Computed values

Formula, Symmetry, Case, Functional, Remark, Result
rhombohedral LaY2Al9, R-3m, -, SevenNet-l3i5 (machine-learned potential), without LO-TO splitting, maximum zone-center phonon frequency (no LO-TO splitting) 330 cm-1
Ca2AgSi3, Fmmm, "(001) surface, ending in half a plane of Ca over AgSi", r2SCAN meta-GGA, -, displacement of surface calcium atoms away from the middle of the slab -0.30 Å
rhombohedral CuSbS3, R-3, -, r2SCAN+rVV10, -, C11 157 GPa; C12 52.3 GPa; C13 13.9 GPa; C33 37.8 GPa; C44 7.2 GPa; C14 -0.1 GPa
cubic NiCu7, Fm-3m, -, "phonons alone in r2SCAN, at 300 K", -, "electron λ_mfp (300 K, r2SCAN, any SOC correction applied) 38.1 nm; ρ_ph(300 K) from r2SCAN with any SOC correction 2.78 μΩ-cm"
SrBe2N2, I4/mcm, -, GW (G0W0 from r2SCAN), -, calculated VBM–CBM gap 3.58 eV
tetragonal Ca2FePt3Si4, P-4m2, -, r2SCAN meta-GGA, -, volume scaling exponent of the magnetic moment 1.31; bulk modulus B 126 GPa
non-crystalline Hf/Ge-doped Ta2O5 (13 cation % Hf and 6 cation % Ge), -, -, r2SCAN with HSE06's shift, a learned potential made the glass, calculated band gap energy by the Tauc method 4.691 eV; optical constant n at 633 nm 2.080
Ag2InBSe4, I-4, -, r2SCAN meta-GGA, -, ε_∞ (r2SCAN) 8.19